Simulation summary

trigonal K3CaPu2O9 in P-3m1 by DFT-r2SCAN → volume per atom 15 Å^3/atom
monoclinic ZrSn2F8 in C2/m by r2SCAN+rVV10 (remark: without LO-TO splitting) → highest phonon wavenumber at q = 0 (without LO–TO splitting) 586 cm⁻¹
rhombohedral CaHgCl2 in R-3m, +1.12% shear strain between [0001] and [11-20] by DFT-PBEsol → lowest zone-center optical phonon frequency (negative if imaginary) 12.97 cm⁻¹, ⟨ε∞⟩ 3.321, polarization-averaged long-wavelength refractive index 1.822
trigonal CoMn2O6 in P-31m by r2SCAN+U+rVV10 → volume per atom 10 Å^3/atom
CaTiSiO5 in C2/c, P on Si's site, in the growth that favours it most by r2SCAN with HSE06 band edges (remark: further charges may be stable) → formation energy (charge +1, Fermi level at VBM) -3.84 eV, formation energy (charge 0, Fermi level at VBM) 0.06 eV
LaGaTe2 in P21/m by DFT-HSE06 → calculated min. direct gap 1.57 eV, calculated band gap with SOC 1.44 eV, calculated SOC-corrected minimum direct gap 1.49 eV
Y3Ni8Al in R3m by DFT-r2SCAN → occupation n_4d per Y atom 2.4, Y 4d-band center vs. EF (occupied states) -2.72 eV, occupation n_3d per Ni atom 8.9, Ni 3d-band center vs. EF (occupied states) -1.94 eV, occupation n_3p per Al atom 2.3, Al 3p-band center vs. EF (occupied states) -3.51 eV
orthorhombic SrCr2O4 in Pmmn, at 600 K by r2SCAN+U → phonon frequency at 50% of cumulative κ_lat (grain size 100 nm) 152 cm⁻¹, phonon frequency at 90% of cumulative κ_lat (grain size 100 nm) 301 cm⁻¹